DFT results

## Sr(SCN)2 (C2/c)
r2SCAN shifted to the HSE06 gap results
energy at which direct absorption first reaches 1 per micrometre: 5.19 eV
calculated absorption onset relative to the band gap: 0.18 eV
energy at which direct absorption first reaches 10 per micrometre: 5.51 eV
α_dir(589 nm): 0.00 per μm
ideal PCE at 0.5 μm absorber thickness (direct transitions only): 0.0 %

## cesium silver indium chloride double perovskite (No. 225)
DFT (r2SCAN) results
compression modulus: 30 GPa

## SrCr(AsO4)2 (No. 12)
r2SCAN+U results
electron effective mass along the a axis: 1.7 m0
electron effective mass m_e* along the b direction: 3.9 m0

## RbPbMn2Cl8 (P-3)
r2SCAN+U+rVV10 results
local magnetic moment on Pb: -0.12 μB
local magnetic moment on Mn: 4.18 μB

## Y5Si4 (P21/c)
DFT (r2SCAN) results
cell volume per atom: 23.5 Å³ per atom

## YIn(BO3)2 (R-3)
DFT (r2SCAN) results
principal component of the electric field gradient at the boron site: 2.75 ×10²¹ V/m²
EFG asymmetry (B): 0.00
magnitude of the B quadrupole coupling constant: 2.70 MHz
highest-frequency B NQR line: 1.35 MHz
principal component of the electric field gradient at the oxygen site: -6.57 ×10²¹ V/m²
EFG asymmetry (O): 0.79

## Lu2HfS5 (No. 2)
an optimally tuned hybrid with spin-orbit coupling results
calculated band-gap energy: 3.08 eV

## ZnMoO4 (P2/c), (110) surface, 10.8 Å film
HISS results
surface electron affinity: 5.31 eV

## InSe(0001) [P6_3/mmc] on an Y2O3(110) substrate
r2SCAN+rVV10 with HSE06 band edges results
valence band step from Y2O3 to InSe: 0.734 eV
conduction band step from Y2O3 to InSe: -3.82 eV

## C8H14CuN4O6 (No. 4)
r2SCAN+rVV10 results
opposite-spin valence band edge below the VBM: 0.43 eV
conduction band edge splitting ΔE_c between spin channels: 2.10 eV

## SrSb2Se4 (No. 63)
r2SCAN+rVV10 results
ΔE_hull: 62 meV atom⁻¹
atomisation energy per atom: 3.46 eV/atom
ρ_calc: 5.52 g cm⁻³
SOC-corrected formation energy: -0.828 eV/atom

## Y2CuPd (Fm-3m)
DFT-PBEsol results
remark: without LO-TO splitting
highest optical phonon frequency at Γ: 169 cm⁻¹